Computed values

crystal & symmetry & theory & result \\
\hline
TiMoCo2Si2 & No. 31 & DFT (PBE) & unit cell volume 153.0 Å³; number of atoms in the cell 12 \\
YAlF6 & Fm-3m & r2SCAN meta-GGA & cell volume (Z = 4) 502.4 Å³; volume per atom 15.70 Å³ \\
Ga2AlInN2As2 & No. 156 & MACE-MPA-0 (machine-learned potential) & unit cell volume 142.6 Å³; number of formula units Z 1 \\
Cu2HgSiS4 & I-42m & r2SCAN meta-GGA & unit-cell volume (16 atoms) 307.2 Å³; volume per atom 19.20 Å³ \\